Within r2SCAN+rVV10, C18H15Cl2NO3 (P-1) is found to have an energy above hull of 297 meV/atom, a cohesive energy of 5.00 eV/atom and a density of 1.49 g/cm³.
Within r2SCAN+U+rVV10, NaCu2HfCl8 (P-1) is found to have an energy above hull of 34 meV/atom, a density of 3.58 g/cm³ and a formation energy with spin-orbit coupling of -1.500 eV/atom.
Within r2SCAN+rVV10, La2CuScTe5 (Cmc21) is found to have an energy above hull of 2 meV/atom, a cohesive energy of 4.73 eV/atom, a density of 6.52 g/cm³ and a formation energy with spin-orbit coupling of -1.467 eV/atom.
Na6MnS4 (P63mc) was studied in r²SCAN, where its energy above hull equals 0.0 meV/atom, its cohesive energy equals 3.23 eV/atom and its density equals 2.22 g/cm³.
Within r2SCAN+rVV10, PbAcCuS3 (P21/m) is found to have an energy above hull of 52 meV/atom, a cohesive energy of 4.70 eV/atom, a density of 6.59 g/cm³ and a formation energy with spin-orbit coupling of -1.272 eV/atom.
KCu2H3S2O10 (C2/m) was studied in r²SCAN, where its energy above hull equals 0.0 meV/atom, its cohesive energy equals 4.12 eV/atom and its density equals 3.44 g/cm³.
Within r²SCAN, Ba3YB9O18 (P63/m) is found to have an energy above hull of 8 meV/atom, a cohesive energy of 6.71 eV/atom and a density of 3.87 g/cm³. In the lab, it shows a density of 3.89 g/cm³ (calculated from X-ray cell).
Within r2SCAN+rVV10, NbH10C4OS2Cl3 (P1) is found to have an energy above hull of 48 meV/atom, a cohesive energy of 4.11 eV/atom and a density of 2.05 g/cm³.
Within r²SCAN, Sm3Si2O6Cl5 (C2/m) (remark: 4f levels left out) is found to have an energy above hull of 12 meV/atom and a density of 3.97 g/cm³.
GdCuOTe (P4/nmm) was studied in r²SCAN, where its energy above hull equals 33 meV/atom, its cohesive energy equals 5.24 eV/atom, its density equals 7.98 g/cm³ and its formation energy with spin-orbit coupling equals -1.981 eV/atom.
Within r2SCAN+rVV10, Ba5In2Sb6 (Pbam) is found to have an energy above hull of 0.0 meV/atom, a cohesive energy of 3.61 eV/atom, a density of 5.53 g/cm³ and a formation energy with spin-orbit coupling of -1.056 eV/atom. When it is measured, the density is 5.59 g/cm³ (orthorhombic, calculated from lattice parameters).
Within r2SCAN+rVV10, KS3 (P21/c) is found to have an energy above hull of 1 meV/atom, a cohesive energy of 3.17 eV/atom and a density of 2.11 g/cm³. In experiments on KS3 (phase not stated), the density is 2.287 g/cm³ (X-ray density).